Computed values

* ordered Cd0.5Zn0.5Te0.5Se0.5 (010) surface (Cc), CdTe-terminated, with ZnSe beneath: r2SCAN+rVV10 tensile surface stress averaged over directions 0.4 N/m
* D019 WCo3 (10-11) surface (P6_3/mmc), WCo-terminated, with 2 Co beneath: DFT (r2SCAN) tensile surface stress averaged over directions 1.6 N/m
* lithium yttrium tungsten oxide (LiYW2O8) (P2/c), (100) surface, O-terminated, with half a layer of Li and O beneath: DFT (r2SCAN) tensile surface stress averaged over directions 1.2 N/m
* erbium molybdenum carbide (Er2Mo2C3) (C2/m), (100) surface, terminated by half a layer of C, with Er beneath: DFT (r2SCAN) tensile surface stress averaged over directions 0.0 N/m
* scandium platinum phosphide (ScPtP) (Pnma), (210) surface, P-terminated, with Sc beneath: DFT (r2SCAN) tensile surface stress averaged over directions 2.0 N/m
* stannite-type Cu2ZnSnS4 (001) surface, terminated by half a layer of Cu, with 2 S beneath: DFT (r2SCAN) tensile surface stress averaged over directions -0.1 N/m
* Rb4Zr6CCl18 (110) surface (C2/m), Rb-terminated, with Cl and Cl beneath: r2SCAN+rVV10 tensile surface stress averaged over directions 0.1 N/m
* lanthanum iridium silicide (LaIr2Si2) (I4/mmm), (001) surface, terminated by half a layer of La, with Si beneath: DFT (r2SCAN) tensile surface stress averaged over directions 1.2 N/m
* UAu2Al intermetallic (Pnma), (100) surface, U-terminated, with Al beneath: DFT (r2SCAN) tensile surface stress averaged over directions 1.3 N/m
* AgInTiS3 (Cmcm), (011) surface, ending in S over S and In: DFT (r2SCAN) tensile surface stress averaged over directions 0.2 N/m
* SmPdP (P63/mmc), (10-10) surface, ending in PdP over 2 Sm: DFT (r2SCAN) tensile surface stress averaged over directions 1.6 N/m
* Ca3NiAg intermetallic (P2_1/m), (100) surface, Ag-terminated, with Ca beneath: DFT (r2SCAN) tensile surface stress averaged over directions 0.5 N/m
* Na6ZnSn2 intermetallic (C2/m), (010) surface, Na6ZnSn2-terminated, with Na6ZnSn2 beneath: DFT (r2SCAN) tensile surface stress averaged over directions -0.2 N/m
* ordered SnTe0.2Se0.8 (130) surface (I4), Sn5TeSe4-terminated, with Sn5TeSe4 beneath: r2SCAN+rVV10 tensile surface stress averaged over directions -0.1 N/m
* Cu2BeSiTe4 (I-42m), (001) surface, ending in half a plane of Cu over 2 Te: r2SCAN+rVV10 tensile surface stress averaged over directions -0.3 N/m
* Gd3CI3 (100) surface (P2_1/m), terminated by 2 I, with Gd beneath: r2SCAN+rVV10 tensile surface stress averaged over directions 0.3 N/m
* C14 NbCo2 (P63/mmc), (10-10) surface, ending in Nb2Co over 2 Co: DFT (r2SCAN) tensile surface stress averaged over directions 2.6 N/m
* La5Ir4Sn10 intermetallic (P4/mbm), (100) surface, terminated by half a layer of LaSn2, with Ir, Sn, La, Sn, Sn, La, Sn, Ir, Ir, Sn, La, Sn, Sn, La, Sn, Ir, LaSn2 and Ir beneath: DFT (r2SCAN) tensile surface stress averaged over directions 1.3 N/m
* cubic antiperovskite Ca3GeO (100) surface (Pm-3m), terminated by half a layer of Ca2O, with CaGe beneath: DFT (r2SCAN) (remark: The ionisation energy lies outside the usual range, so it may be wrong) tensile surface stress averaged over directions 0.7 N/m
* BaIrIn2 intermetallic (Cmcm), (100) surface, BaIrIn2-terminated, with BaIrIn2 beneath: DFT (r2SCAN) tensile surface stress averaged over directions 0.6 N/m
* zinc chromium nitride (ZnCrN2) (Pna2_1), (100) surface, ZnCrN2-terminated, with ZnCrN2 beneath: DFT (r2SCAN) tensile surface stress averaged over directions -0.7 N/m
* L12 LuAl3 (111) surface (Pm-3m), LuAl3-terminated, with LuAl3 beneath: DFT (r2SCAN) tensile surface stress averaged over directions 0.8 N/m
* CuAl intermetallic (C2/m), (100) surface, Al-terminated, with Cu beneath: DFT (r2SCAN) tensile surface stress averaged over directions 3.6 N/m
* CaAuIn intermetallic (Pnma), (100) surface, Ca-terminated, with In beneath: DFT (r2SCAN) tensile surface stress averaged over directions 0.3 N/m
* marcasite-type FeSe2 (101) surface (Pnnm), Se-terminated, with Fe beneath: DFT (r2SCAN) tensile surface stress averaged over directions 0.3 N/m
* LaMn2Si2B (P4/mmm), (001) surface, ending in half a plane of La over Si: DFT (r2SCAN) tensile surface stress averaged over directions 1.3 N/m
* Ba3Si4P6 (P21/m), (10-1) surface, ending in half a plane of Ba over Si: DFT (r2SCAN) tensile surface stress averaged over directions 0.6 N/m
* Fe2Co3Ni2 intermetallic (C2/m), (100) surface, Fe-terminated, with Co beneath: DFT (r2SCAN) tensile surface stress averaged over directions 1.7 N/m
* SrNi2(AsO4)2 (0001) surface (R-3), terminated by half a layer of Sr, with O beneath: r2SCAN+U tensile surface stress averaged over directions -0.2 N/m